We ran HSE06 on the (11-20) surface of HgZn2S3 (R3m) (7.8 Å film) and found that its surface ionization potential is 6.6 eV.
We ran WC on AgSn2Sb (R-3m) and found that its density of states N(E) averaged over approximately EF ± 0.2 eV is 0.430 states/eV per atom and its mean Fermi speed is 9.480 10⁵ m/s.
We ran r2SCAN+U+rVV10 on KTlMn2Cl6 (C2/c) and found that its electric field gradient Vzz at Mn is -3.31 ×10²¹ V/m², its (Vxx − Vyy)/Vzz at the Mn site is 0.90, its absolute value of eQV_zz/h at the manganese nucleus is 26.4 MHz and its highest nuclear quadrupole resonance frequency of manganese is 7.10 MHz.
When B4PAsSb2 (I-42m) is calculated with SevenNet-l3i5 (machine-learned potential), the average volume per atom is 15 Å³ per atom.
When BaFe4O7 (P63/m) is calculated with r2SCAN+U, the ab-plane hole mass is 1.3 m_0.
When LuMo6S8 (R-3) is calculated with r2SCAN, the absolute value of eQV_zz/h at the molybdenum nucleus is 2.05 MHz and the highest nuclear quadrupole resonance frequency of molybdenum is 0.575 MHz.
We ran r2SCAN on TiV5W6 (Immm) and found that its 3d-projected electron count per Ti site in the occupied bands is 3.0, its titanium 3d band centre (filled states only, Fermi level at zero) is -1.60 eV, its 3d-projected electron count per V site in the occupied bands is 3.9, its vanadium 3d band centre (filled states only, Fermi level at zero) is -1.59 eV, its 5d-projected electron count per W site in the occupied bands is 5.1 and its tungsten 5d band centre (filled states only, Fermi level at zero) is -2.12 eV.
When LaRhAl4 (Pmma) is calculated with r2SCAN, the electric field gradient Vzz at La is 6.46 ×10²¹ V/m², the (Vxx − Vyy)/Vzz at the La site is 0.81, the absolute value of eQV_zz/h at the lanthanum nucleus is 32.2 MHz, the highest nuclear quadrupole resonance frequency of lanthanum is 6.42 MHz, the electric field gradient Vzz at Rh is -3.41 ×10²¹ V/m² and the (Vxx − Vyy)/Vzz at the Rh site is 0.06.
We ran PET-MAD-S 1.6 (machine-learned potential) on HfRu2B2 (I4/mmm) (at 12 GPa) and found that its average volume per atom is 12 Å³ per atom.
When Ru(CO)3(BF4)2·3H2O (R-3) is calculated with r2SCAN+rVV10 shifted to the HSE06 gap, the optical absorption edge at 1 μm⁻¹ (direct transitions only) is 6.22 eV, the calculated absorption onset energy minus bandgap is 0.03 eV, the optical absorption edge at 10 μm⁻¹ (direct transitions only) is 6.26 eV, the α_dir(589 nm) is 0.00 per μm and the ideal solar cell efficiency for a 0.5 μm thick absorber with direct absorption only is 0.0 %.
When ZrTi2Pd4Sb4 (I-42m) is calculated with r2SCAN, the energy spacing of the two uppermost valence bands is 0.00 eV.
We ran rVV10 on InGaSSe (C2/m) and found that its min. optical phonon freq. at Γ (imag. as negative) is 34.14 cm⁻¹.